{"compound": "TlAlSe2", "space_group": "I4/mcm", "method": "r2SCAN+rVV10", "unit cell volume (16 atoms) [Å³]": 413.8}
{"compound": "hexagonal ordered CdW0.5Mo0.5N2", "space_group": "P-6m2", "method": "r²SCAN", "unit-cell volume (8 atoms) [Å³]": 91.15}
{"compound": "monoclinic FeSc3Ge3", "space_group": "C2/m", "method": "r²SCAN", "cell volume V (28 atoms) [Å³]": 502.6}
{"compound": "cubic spinel In2CdO4", "method": "RPBE", "cell volume V [Å³]": 847.0, "number of atoms in the cell": 56}
{"compound": "rhombohedral ZrS2", "space_group": "R-3m", "method": "r2SCAN+D3(BJ)", "volume of the unit cell (hexagonal axes) [Å³]": 414.1, "number of atoms in the cell": 18, "volume per atom [Å³]": 23.00}
{"compound": "orthorhombic InLi3Rb2O4", "space_group": "Ibam", "method": "r²SCAN", "volume of the unit cell (Z = 4) [Å³]": 592.4}
{"compound": "hexagonal In2MnZr6", "space_group": "P-62m", "method": "SevenNet-l3i5 (machine-learned potential)", "conventional cell volume (9 atoms) [Å³]": 194.2, "volume per atom [Å³]": 21.57}
{"compound": "EuTiCr3As5", "space_group": "P63mc", "method": "r²SCAN", "volume of the unit cell (20 atoms) [Å³]": 374.4}
{"compound": "TlSe-type InKS2", "method": "r²SCAN", "unit cell volume (Z = 4) [Å³]": 410.1}
{"compound": "rutile VO2", "space_group": "P4_2/mnm", "method": "GGA-PBEsol", "unit-cell volume (6 atoms) [Å³]": 58.40, "volume per atom [Å³]": 9.733}
{"compound": "orthorhombic ordered Ba0.5Sr0.5Cd2InGa", "space_group": "Amm2", "method": "HSE", "unit-cell volume [Å³]": 532.4, "number of atoms in the cell": 20}
{"compound": "monoclinic CuAl2", "space_group": "C2/m", "method": "EAM (force field)", "unit-cell volume (12 atoms) [Å³]": 162.5}
{"compound": "perovskite BaZrS3", "space_group": "Pnma", "method": "MACE-MPA-0 (machine-learned potential)", "unit-cell volume [Å³]": 508.2, "number of atoms in the cell": 20}
{"compound": "hexagonal IrTiGe", "space_group": "P-6m2", "method": "mBEEF", "cell volume (3 atoms) [Å³]": 43.83}
{"compound": "hexagonal BaRa3O4", "space_group": "P-6m2", "method": "r²SCAN", "unit-cell volume (Z = 1) [Å³]": 180.9}
{"compound": "orthorhombic NbCrYO6", "space_group": "Pna2_1", "method": "r2SCAN+U", "unit-cell volume (36 atoms) [Å³]": 410.4}
{"compound": "tetragonal Mn2Ta", "space_group": "I4/mmm", "method": "GGA-PBEsol", "volume of the unit cell (Z = 2) [Å³]": 77.13}
{"compound": "NbCr6Ge6", "space_group": "P6/mmm", "method": "GGA-PBEsol", "volume of the conventional unit cell [Å³]": 173.7, "number of formula units Z": 1}
{"compound": "trigonal RuInCsH6", "space_group": "P312", "method": "HSE", "unit cell volume [Å³]": 130.5, "number of formula units Z": 1}
{"compound": "trigonal Sn2GeSeTe2", "space_group": "P3m1", "method": "GGA-PBE", "cell volume V (6 atoms) [Å³]": 182.6, "volume per atom [Å³]": 30.43}
{"compound": "rhombohedral Al2NiCo2", "space_group": "R3m", "method": "HSE12", "remark": "doubtful", "cell volume V (hexagonal axes) [Å³]": 186.9, "number of atoms in the cell": 15}
{"compound": "tetragonal Cr2V3", "space_group": "I4/mmm", "method": "r²SCAN", "unit-cell volume (Z = 2) [Å³]": 123.8, "volume per atom [Å³]": 12.38}
{"compound": "trigonal HgLiNaS2", "space_group": "P3m1", "method": "r²SCAN", "cell volume V (5 atoms) [Å³]": 103.2}
{"compound": "tetragonal InAu", "space_group": "I4_1/amd", "method": "r²SCAN", "cell volume V (8 atoms) [Å³]": 162.7}
{"compound": "monoclinic VSbO5", "space_group": "C2/c", "method": "r2SCAN+U", "unit-cell volume [Å³]": 403.2, "number of formula units Z": 4}
{"compound": "hexagonal Ti2S", "space_group": "P6_3/mmc", "method": "DFT-LDA", "conventional cell volume (Z = 2) [Å³]": 90.77}
{"compound": "CuGa3", "space_group": "P42/mnm", "method": "r²SCAN", "volume of the unit cell [Å³]": 277.5, "number of formula units Z": 4}
{"compound": "monoclinic InB2N2Sb", "space_group": "Cm", "method": "GGA-PBEsol", "cell volume V (12 atoms) [Å³]": 190.8}
{"compound": "monoclinic Sn2CoI6", "space_group": "C2/m", "method": "rVV10", "cell volume [Å³]": 690.6, "number of atoms in the cell": 18, "volume per atom [Å³]": 38.37}
{"compound": "CoPt2RuSi4", "space_group": "Pm", "method": "MACE-MPA-0 (machine-learned potential)", "volume of the unit cell [Å³]": 113.0, "number of atoms in the cell": 8}
{"compound": "CsCl-type AgBr", "space_group": "Pm-3m", "method": "GGA-PBEsol", "unit cell volume [Å³]": 42.57, "number of atoms in the cell": 2, "volume per atom [Å³]": 21.28}
{"compound": "tetragonal GaCuNi2", "space_group": "P4/mmm", "method": "HSEsol", "cell volume (4 atoms) [Å³]": 44.31}